We ran r2SCAN+rVV10 on ScSiBi4 (P-3, no. 147) and found that its total spin moment per formula unit is 0.00 μB.

We ran DFT (r2SCAN) on BaCaRuO4 (I4mm, no. 107) (remark: another spin order may be lower) and found that its total spin moment per formula unit is 2.00 μB.

When NiCu7Al6 (R-3m) is calculated with DFT (r2SCAN), the total spin moment per formula unit is 0.00 μB.

When BaMo2O4 (P21/m, no. 11) is calculated with r2SCAN+U, the total spin moment per formula unit is 0.00 μB.

We ran DFT (r2SCAN) on PtCdSi (Pnma, no. 62) and found that its total spin moment per formula unit is 0.00 μB.

When CoB (P-6m2, no. 187) is calculated with DFT (r2SCAN), the total spin moment per formula unit is 0.00 μB.

We ran hybrid DFT (HSE06) on SnVGe2 (P-4m2, no. 115) (remark: another spin order may be lower) and found that its total spin moment per formula unit is 1.0 μB.

When Li3Rh2US6 (C2/m, no. 12) is calculated with DFT (r2SCAN), the total spin moment per formula unit is 0.00 μB.

When Co8Ni (I4/mmm, no. 139) is calculated with DFT (r2SCAN), the total spin moment per formula unit is 15.62 μB.

We ran PBEsol+SOC on rutile VO2 and found that its total spin moment per formula unit is 1.00 μB.

We ran DFT (r2SCAN) on MgMn3Rh4 (Pmmm, no. 47) and found that its total spin moment per formula unit is 0.00 μB.

When MnIrCoAl (F-43m) is calculated with DFT (LDA) (remark: other calculations of this phase find no net moment), the total spin moment per formula unit is 4.00 μB.